formula, space group, system, functional, formation energy [eV]
CaPdF6, R-3, "neutral vacancy on the fluorine sublattice, F-rich", r²SCAN, 2.88